Computed values

[r2SCAN+rVV10] WMo3Se8 (P-6m2, No. 187): magnetic moment = 0.00 μB per formula unit
[rev-vdW-DF2] K2PtCl6-type Rb2TeCl6: magnetic moment = 0.00 μB per formula unit
[r2SCAN+D4] NbO2Cl2 (P-1, No. 2): magnetic moment = 0.00 μB per formula unit
[r2SCAN meta-GGA] SnGeO4 (I41md): magnetic moment = 0.00 μB per formula unit